DFT results

* monoclinic Ca2InRuO6 (P21/c): hybrid DFT (HSE06) calculated minimum direct energy gap 2.55 eV